First-principles data

* Tl3CeCl7 (Cm): r2SCAN+rVV10 electron occupation of the 3p subshell per chlorine atom 5.3, occupied Cl 3p band centre relative to the VBM -1.80 eV
* Na4PdPtH4 (#123): r2SCAN meta-GGA electron occupation of the 4d subshell per palladium atom 9.6, DOS-weighted average of E − EF over occupied Pd 4d states -2.52 eV, electron occupation of the 5d subshell per platinum atom 9.4, DOS-weighted average of E − EF over occupied Pt 5d states -2.37 eV, electron occupation of the 1s subshell per hydrogen atom 1.4, DOS-weighted average of E − EF over occupied H 1s states -4.78 eV
* LiUTiS4 (#74): r2SCAN meta-GGA electron occupation of the 6d subshell per uranium atom 2.4, electron occupation of the 5f subshell per uranium atom 2.9, DOS-weighted average of E − EF over occupied U 5f states -1.08 eV, electron occupation of the 3d subshell per titanium atom 2.6, DOS-weighted average of E − EF over occupied Ti 3d states -2.82 eV, electron occupation of the 3p subshell per sulfur atom 4.6
* SrCoPH (P4/nmm): r2SCAN meta-GGA electron occupation of the 3d subshell per cobalt atom 8.0, DOS-weighted average of E − EF over occupied Co 3d states -2.26 eV, electron occupation of the 3p subshell per phosphorus atom 4.0, DOS-weighted average of E − EF over occupied P 3p states -4.20 eV, electron occupation of the 1s subshell per hydrogen atom 1.6, DOS-weighted average of E − EF over occupied H 1s states -3.14 eV
* AgCu3Se2 (#12): r2SCAN meta-GGA electron occupation of the 4d subshell per silver atom 9.9, DOS-weighted average of E − EF over occupied Ag 4d states -4.46 eV, electron occupation of the 3d subshell per copper atom 9.8, DOS-weighted average of E − EF over occupied Cu 3d states -2.92 eV, electron occupation of the 4p subshell per selenium atom 4.8, DOS-weighted average of E − EF over occupied Se 4p states -4.03 eV
* LaSiF (#63): r2SCAN meta-GGA electron occupation of the 5d subshell per lanthanum atom 1.7, DOS-weighted average of E − EF over occupied La 5d states -3.70 eV, electron occupation of the 4f subshell per lanthanum atom 0.2, DOS-weighted average of E − EF over occupied La 4f states -2.95 eV, electron occupation of the 3p subshell per silicon atom 2.9, DOS-weighted average of E − EF over occupied Si 3p states -2.87 eV
* Ca2RhSnGe (#12): r2SCAN meta-GGA electron occupation of the 4s subshell per germanium atom 1.6, DOS-weighted average of E − EF over occupied Ge 4s states -8.74 eV, electron occupation of the 4p subshell per germanium atom 3.1, DOS-weighted average of E − EF over occupied Ge 4p states -2.92 eV
* zavaritskite (BiOF) (P4/nmm): r2SCAN meta-GGA electron occupation of the 6s subshell per bismuth atom 1.8, occupied Bi 6s band centre relative to the VBM -7.79 eV, electron occupation of the 6p subshell per bismuth atom 1.2, occupied Bi 6p band centre relative to the VBM -3.69 eV, electron occupation of the 2p subshell per oxygen atom 5.0, occupied O 2p band centre relative to the VBM -2.18 eV
* Hg2In2ZrCl6 (#12): r2SCAN+rVV10 electron occupation of the 3p subshell per chlorine atom 5.4, occupied Cl 3p band centre relative to the VBM -3.69 eV
* Mn3Se4 (#2): r2SCAN meta-GGA electron occupation of the 3d subshell per manganese atom 5.3, DOS-weighted average of E − EF over occupied Mn 3d states -3.23 eV, electron occupation of the 4p subshell per selenium atom 4.8, DOS-weighted average of E − EF over occupied Se 4p states -3.00 eV
* C6H12MgO14P2 (#2): r2SCAN+rVV10 electron occupation of the 2p subshell per oxygen atom 4.9, occupied O 2p band centre relative to the VBM -3.80 eV
* Ti4Rh7Ge6 (Im-3m): r2SCAN meta-GGA electron occupation of the 3d subshell per titanium atom 2.8, DOS-weighted average of E − EF over occupied Ti 3d states -2.43 eV, electron occupation of the 4d subshell per rhodium atom 8.3, DOS-weighted average of E − EF over occupied Rh 4d states -3.40 eV, electron occupation of the 4s subshell per germanium atom 1.4, DOS-weighted average of E − EF over occupied Ge 4s states -9.80 eV
* Nb2Cr3Ga (#166): r2SCAN meta-GGA electron occupation of the 4d subshell per niobium atom 4.2, DOS-weighted average of E − EF over occupied Nb 4d states -2.00 eV, electron occupation of the 3d subshell per chromium atom 5.2, DOS-weighted average of E − EF over occupied Cr 3d states -1.83 eV, electron occupation of the 4s subshell per gallium atom 1.0, DOS-weighted average of E − EF over occupied Ga 4s states -7.66 eV
* Ti5NbGa4 (P4/mmm): r2SCAN meta-GGA electron occupation of the 3d subshell per titanium atom 2.9, DOS-weighted average of E − EF over occupied Ti 3d states -1.45 eV, electron occupation of the 4d subshell per niobium atom 4.4, DOS-weighted average of E − EF over occupied Nb 4d states -1.37 eV, electron occupation of the 4s subshell per gallium atom 1.1, DOS-weighted average of E − EF over occupied Ga 4s states -6.96 eV
* RbCrMoF6 (#15): r2SCAN+U electron occupation of the 4p subshell per rubidium atom 6.0, occupied Rb 4p band centre relative to the VBM -10.75 eV, electron occupation of the 3d subshell per chromium atom 4.3, occupied Cr 3d band centre relative to the VBM -1.67 eV, electron occupation of the 4d subshell per molybdenum atom 3.8, occupied Mo 4d band centre relative to the VBM -4.09 eV
* Ba8AgAu3 (R-3m): r2SCAN+rVV10 electron occupation of the 5p subshell per barium atom 6.0, DOS-weighted average of E − EF over occupied Ba 5p states -14.56 eV, electron occupation of the 4d subshell per silver atom 9.9, DOS-weighted average of E − EF over occupied Ag 4d states -5.29 eV, electron occupation of the 5d subshell per gold atom 9.8, DOS-weighted average of E − EF over occupied Au 5d states -4.95 eV
* Y2Ir3Al9 (#15): r2SCAN meta-GGA electron occupation of the 4d subshell per yttrium atom 2.4, DOS-weighted average of E − EF over occupied Y 4d states -2.39 eV, electron occupation of the 5d subshell per iridium atom 8.2, DOS-weighted average of E − EF over occupied Ir 5d states -3.20 eV, electron occupation of the 3p subshell per aluminum atom 2.1, DOS-weighted average of E − EF over occupied Al 3p states -3.58 eV
* Cs2SrP2O7 (#15): r2SCAN meta-GGA electron occupation of the 5p subshell per cesium atom 5.9, occupied Cs 5p band centre relative to the VBM -6.27 eV, electron occupation of the 3p subshell per phosphorus atom 1.1, occupied P 3p band centre relative to the VBM -4.69 eV, electron occupation of the 2p subshell per oxygen atom 5.1, occupied O 2p band centre relative to the VBM -2.27 eV
* NaBiP4O12 (#14): r2SCAN meta-GGA electron occupation of the 2p subshell per oxygen atom 5.0, occupied O 2p band centre relative to the VBM -2.79 eV
* NaBiCl4 (#15): r2SCAN+rVV10 electron occupation of the 6s subshell per bismuth atom 2.0, occupied Bi 6s band centre relative to the VBM -8.67 eV, electron occupation of the 6p subshell per bismuth atom 1.8, electron occupation of the 3p subshell per chlorine atom 5.5, occupied Cl 3p band centre relative to the VBM -1.52 eV
* ZnAlSn2As4 (#121): r2SCAN+rVV10 electron occupation of the 4s subshell per arsenic atom 1.6, DOS-weighted average of E − EF over occupied As 4s states -12.19 eV, electron occupation of the 4p subshell per arsenic atom 3.9, DOS-weighted average of E − EF over occupied As 4p states -4.21 eV
* Sr2LaBiO6 (P21/c): r2SCAN meta-GGA electron occupation of the 5d subshell per lanthanum atom 1.2, occupied La 5d band centre relative to the VBM -1.96 eV, electron occupation of the 4f subshell per lanthanum atom 0.3, occupied La 4f band centre relative to the VBM -0.98 eV, electron occupation of the 6s subshell per bismuth atom 1.0, occupied Bi 6s band centre relative to the VBM -7.94 eV
* KPrPdO3 (#12): r2SCAN meta-GGA electron occupation of the 2p subshell per oxygen atom 5.0, occupied O 2p band centre relative to the VBM -2.80 eV
* Sc3TiP4 (#65): r2SCAN meta-GGA electron occupation of the 3d subshell per scandium atom 1.9, electron occupation of the 3d subshell per titanium atom 2.8, DOS-weighted average of E − EF over occupied Ti 3d states -2.90 eV, electron occupation of the 3p subshell per phosphorus atom 4.0, DOS-weighted average of E − EF over occupied P 3p states -3.27 eV